Computed values

crystal, symmetry, theory, result
Cu3Sn2Sb, P63/mmc, DFT (r2SCAN), shear modulus 34 GPa; Young's modulus 91 GPa
Rh2ZnB, Cmcm, DFT (r2SCAN), shear modulus 91.3 GPa; Young's modulus 241 GPa; Poisson ratio 0.32; density 9.90 g/cm³; hydrostatic bulk modulus 223 GPa; universal anisotropy index 0.40
Ga2SnTe, I-42d, r2SCAN+rVV10, shear modulus 26.6 GPa; Young's modulus 67.0 GPa; Poisson ratio 0.26; density 5.43 g/cm³; hydrostatic bulk modulus 46.6 GPa; universal anisotropy index 0.52
Mg2ZnO3, Imm2, r2SCAN+rVV10, shear modulus 46 GPa; Young's modulus 124 GPa